Compound & Space group & Theory & Result \\
\hline
Tm2InTe & P4/mmm & r2SCAN+rVV10 & conventional cell volume (Z = 1) 103.1 Å³ \\
Mg2PtZn3 & R-3m & AM05 & unit cell volume (hexagonal axes) 283.6 Å³; number of atoms in the cell 18 \\
AuCuGa2O4 & P-6m2 & PET-MAD-S 1.6 (machine-learned potential) & cell volume V 91.86 Å³; number of atoms in the cell 8 \\
ErNiP & P63/mmc & r²SCAN & unit cell volume (12 atoms) 196.1 Å³; volume per atom 16.34 Å³ \\
BaRhSi3 & Fmm2 & MACE-MPA-0 (machine-learned potential) & conventional cell volume (Z = 4) 395.1 Å³ \\
TbAgSe2 & I41md & r²SCAN & volume of the conventional unit cell 397.8 Å³; number of atoms in the cell 16 \\
B2 CsBr & - & r2SCAN0 & volume of the unit cell (Z = 1) 80.06 Å³; volume per atom 40.03 Å³ \\
In4AlN5 & R3m & r2SCAN+rVV10+SOC & cell volume V (hexagonal axes) 432.8 Å³; number of formula units Z 3 \\